Simulation summary

crystal; space group; system; theory; remark; result
Cs4CaSn3Se9; #146; -; r2SCAN+rVV10; -; "average Cs Bader charge 0.80 e; average Ca Bader charge 1.52 e; average Sn Bader charge 1.25 e; average Se Bader charge -0.94 e"
RbAuSe; Pmma; -; HSE; -; "calculated direct gap Eg^dir 2.05 eV; calculated fundamental gap including spin–orbit effects 1.70 eV; calculated minimum direct band gap with spin-orbit coupling 1.91 eV"
LaNi2Zn3; #191; -; r²SCAN; -; "L* (CIELAB colour) 77; color coordinate a* 1; CIELAB b* -1; metric chroma C*ab 2"
Rh5GaB2; #71; -; r²SCAN; -; bulk modulus 236 GPa
NaV4O10; P-1; -; HSE; -; calculated bandgap 1.85 eV
In3ClF2; R3; -; r2SCAN+rVV10; -; magnetization M 0.00 Bohr magnetons per atom
Mg3Hf2TiIr3Ga3; #44; (001) in-plane biaxial strain of +3.6%; GGA-PBEsol; without LO-TO splitting; maximum zone-center phonon frequency (no LO-TO splitting) 348 1/cm
Y3PdPt2In3; #189; -; r²SCAN; -; highest phonon energy ħω_max 24 meV